DFT results

Compound & Symmetry & Case & Theory & Remark & Magnetic moment [μB per atom] \\
\hline
spinel MgRh2O4 & Fd-3m & - & HSE06 & - & 0.00 \\
MnGe$_{4}$ & #69 & - & MVS & - & 0.00 \\
FeCo$_{2}$Sn$_{3}$ & #51 & - & r²SCAN & - & 0.00 \\
VPd$_{5}$Pt$_{2}$ & #55 & - & r²SCAN & - & 0.09 \\
Mn$_{2}$Al$_{5}$ & #194 & - & r²SCAN & - & 0.00 \\
Ti$_{4}$CP$_{3}$ & #194 & - & GGA-PBEsol & - & 0.00 \\
Li$_{3}$CrV$_{2}$Se$_{6}$ & #12 & - & r²SCAN & - & 0.58 \\
Lu3Ga2Al3O12 & Ia-3d & - & r2SCANh & - & 0.00 \\
Fe$_{5}$Te$_{4}$ & #87 & - & HSE06 & - & 1.56 \\
YNiCuSi2 & I-4m2 & - & r²SCAN & - & 0.00 \\
Ti$_{3}$CoAl$_{3}$Ge$_{2}$ & #189 & - & r²SCAN & - & 0.22 \\
Au$_{2}$WTe$_{4}$ & #121 & - & r2SCAN+rVV10 & - & 0.00 \\
BiHg$_{2}$Te$_{4}$ & #164 & - & r2SCAN+rVV10 & - & 0.00 \\
Cd2Si2As3P & C2 & - & HSE06 & - & 0.00 \\
diiron arsenide (Fe$_{2}$As) & #129 & - & optB88-vdW & in its own antiferromagnetic order & 0.00 \\
Zr$_{4}$CrCN$_{4}$ & #44 & - & N12 & - & 0.20 \\
Cs$_{2}$NaCrF$_{6}$ & #225 & - & HSE06 & - & 0.30 \\
mcconnellite (cuprous chromite) & - & - & GGA-PBE & in its own antiferromagnetic order & 0.00 \\
FeIrO$_{5}$ & #2 & - & r2SCAN+U & - & 0.51 \\
Ba4Se & Pm-3m & - & r2SCAN+rVV10 & - & 0.00 \\
dimanganese arsenide (Mn$_{2}$As) & #129 & +3% uniaxial strain along [100] & LDA & - & 1.80 \\
Zr4Co2In3Sn2 & P2/m & - & r²SCAN & - & 0.00 \\
CuRhTe$_{4}$ & #10 & - & r2SCAN0 & - & 0.00 \\
Sc$_{8}$Ni$_{2}$Pt & #12 & - & r²SCAN & - & 0.05 \\